| Compound | Symmetry | Functional | Result |
|---|---|---|---|
| (H$_3$O)LiSeO$_4$ | Cc | r2SCAN | largest longitudinal piezoelectric stress coefficient 0.25 C/m²; largest transverse coefficient e31,f of a clamped film 0.28 C/m²; largest harvesting figure e31,f²/ε 1.5 GPa |
| NaDyTi$_2$O$_6$ | R3 | PBEsol | largest longitudinal piezoelectric stress coefficient 5.05 C/m²; largest longitudinal piezoelectric strain coefficient 43.3 pC/N; largest longitudinal piezoelectric voltage coefficient 74.2 mV m/N; largest piezoelectric shear coefficient 85.0 pC/N; hydrostatic piezoelectric coefficient 21.6 pC/N; largest coupling of a longitudinal thickness vibration 28.2 % |